crystal	symmetry	functional	result
ScY₃O₆	Ia3̄	DFT (r2SCAN)	unit cell volume (80 atoms) 1132 Å³; volume per atom 14.15 Å³
Ga₄P₂AsSb	Pmm2	SCAN	unit cell volume 181.9 Å³; number of formula units Z 1
CaB₂O₄(II)	-	DFT (r2SCAN)	unit cell volume (Z = 8) 578.5 Å³
In₆Se₅S	Cm	PET-OMat-S+D3(BJ) (machine-learned potential)	unit cell volume (24 atoms) 691.2 Å³
Ga₂In₄As₃Sb₃	P3m1	DFT (PBEsol)	unit cell volume 354.4 Å³; number of atoms in the cell 12
La₂GeCl₂	R3̄m	rev-vdW-DF2	unit cell volume (hexagonal axes) 455.2 Å³; number of atoms in the cell 15
YNiAl4Ge2	R-3m	DFT (PBE)	unit cell volume (hexagonal axes, Z = 3) 450.7 Å³
CoMoSi	F4̄3m	SevenNet-l3i5 (machine-learned potential)	unit cell volume 173.3 Å³; number of atoms in the cell 12
CuSb	Fm-3m	LAK	unit cell volume (8 atoms) 167.5 Å³
InTa₃B	Pm3̄m	DFT (r2SCAN)	unit cell volume (5 atoms) 84.00 Å³
Hg₂Cd₂SSe₃	Pm	DFT (PBEsol)	unit cell volume 220.9 Å³; number of atoms in the cell 8; volume per atom 27.61 Å³
ordered Zn₀.₅Cd₀.₅Te	P4̄m2	DFT (PBEsol)	unit cell volume (4 atoms) 123.9 Å³; volume per atom 30.97 Å³